KZnP (P63/mmc) by r2SCAN meta-GGA → conventional cell volume (6 atoms) 144.4 Å³
FePb2TaO6 (Fm-3m, #225) by PET-OMat-S (machine-learned potential) → conventional cell volume (Z = 4) 506.6 Å³
In2GaAlO6 (R3, #146) by SevenNet-0 (machine-learned potential) → conventional cell volume (hexagonal axes) 337.1 Å³, number of formula units Z 3
RhSn (C2/m, #12) by r2SCAN meta-GGA → conventional cell volume 139.2 Å³, number of atoms in the cell 8, volume per atom 17.39 Å³
chalcopyrite BeGeN2 by r2SCAN meta-GGA → conventional cell volume (Z = 4) 147.0 Å³
Pb3Mn3(TeO6)(PO4)2 (P321, #150) by r2SCAN+U → conventional cell volume (Z = 1) 337.2 Å³
zinc-blende gallium arsenide (F-43m, #216) by GGA-PBEsol → conventional cell volume 181.7 Å³, number of atoms in the cell 8
ordered ZrSb0.5As0.25P0.25 (P-3m1, #164) by r2SCAN meta-GGA → conventional cell volume (8 atoms) 174.8 Å³